monoclinic SrLiCsCl4 (P21/m)
functional: r2SCAN+rVV10
ΔE_f: -2.52 eV/atom

Cd14TiTe16 (P-421m)
functional: r2SCAN+rVV10
ΔE_f: -0.51 eV/atom

rhombohedral Ru4YLa (R3m)
functional: DFT-r2SCAN
ΔE_f: -0.16 eV/atom

monoclinic As2Se3 (P21/c)
functional: r2SCAN+D4
ΔE_f: -0.14 eV/atom
lab value: formation enthalpy = -102.5 kJ/mol (monoclinic, 298.15 K)

hexagonal La3Sr2Si7 (P-62m)
functional: DFT-r2SCAN
ΔE_f: -0.66 eV/atom

Tl2US2Br4 (C2/m)
functional: r2SCAN+rVV10
ΔE_f: -1.07 eV/atom

orthorhombic AlGa2P2N (Imm2)
functional: BEEF-vdW
ΔE_f: -0.47 eV/atom

monoclinic Zn7Ag3 (C2/m)
functional: DFT-r2SCAN
ΔE_f: -0.01 eV/atom

tetragonal SnTl2TeSe4 (I4/mcm)
functional: r2SCAN+rVV10
ΔE_f: -0.37 eV/atom

orthorhombic Ga5Au2Ba (Immm)
functional: DFT-r2SCAN
ΔE_f: -0.40 eV/atom

monoclinic Cu2Li2F5 (P21/m)
functional: DFT-r2SCAN
ΔE_f: -2.25 eV/atom

trigonal AlNi4La2Si (P-3m1)
functional: DFT-r2SCAN
ΔE_f: -0.56 eV/atom